DFT results

1. Y2MoO6 (P4_2/mnm): r²SCAN average voltage vs. Li down to 0.05 V 1.40 V, gravimetric Li capacity (0.05 V lower cut-off) 435 mAh/g, ΔV/V (Li half-cell, discharged to 0.05 V) 34 %